First-principles data

HSE06 hybrid DFT run on Al2 Nb1 Rh1 Ru2 [P4mm] finished: unit-cell volume = 84.35 Å³, number of atoms in the cell = 6
DFT (PBEsol) run on B4 Nb1 Ni2 Ru1 Ta2 [Pmm2] finished: unit-cell volume = 105.4 Å³, number of formula units Z = 1